DFT results

compound & space group & system & functional & result \\
\hline
BiLiYb & #62 & - & r2SCAN+rVV10 & energy above the ground-state hull 0.0 meV atom⁻¹; cohesive energy Ec 3.03 eV/atom; total DOS at the Fermi energy 0.22 per eV per atom; Sommerfeld constant without mass enhancement 1.59 mJ/(mol K²); calculated density 8.71 g cm⁻³; SOC-corrected formation energy -0.849 eV/atom \\
V9Fe4B2 & Cmmm & double counting: fixed, bands: r2scan, kelvin: 600 & r2SCAN+DMFT at 600 K with a fixed double counting & magnetic-ion character at the poorer band edge in DMFT, set to 0 if gapless or if a wide band determines the gap 0.00 %; electronic heat capacity coefficient by DMFT 72 mJ/(mol K²) \\
K₃LuSb₂ & #72 & - & r2SCAN+rVV10 & vibrational contribution to the entropy at 50 K 58.2 J/(mol K); vibrational contribution to the entropy at 100 K 133.2 J/(mol K); vibrational contribution to the entropy at 200 K 228.0 J/(mol K); vibrational contribution to the entropy at 298 K 285.6 J/(mol K); vibrational contribution to the entropy at 600 K 389.4 J/(mol K); vibrational contribution to the entropy at 1000 K 465.6 J/(mol K) \\
Au₂Si₄Y₃ & #12 & - & DFT-r2SCAN & energy above the ground-state hull 0.0 meV atom⁻¹; cohesive energy Ec 5.09 eV/atom; total DOS at the Fermi energy 0.37 per eV per atom; Sommerfeld constant without mass enhancement 7.92 mJ/(mol K²); calculated density 7.07 g cm⁻³; SOC-corrected formation energy -0.904 eV/atom \\